{"formula": "Li3Lu3ZnAg2", "sg": "P-6", "xc": "SevenNet-l3i5 (machine-learned potential)", "formation energy [eV/atom]": -0.24}